r²SCAN+rVV10 run on monoclinic SbAsO3 (space group P21/c, no. 14) finished: unit cell volume (20 atoms) = 336.8 Å³
MACE-MPA-0 (machine-learned potential) run on Zr3PdHg4 (space group I4/mmm) finished: unit cell volume (Z = 2) = 333.3 Å³
PET-OMAD-S (machine-learned potential) run on orthorhombic CO2 (space group Ima2, no. 46) finished: unit cell volume (24 atoms) = 221.7 Å³
r2SCAN run on β2-ThNa2F6 finished: unit cell volume (Z = 1) = 117.0 Å³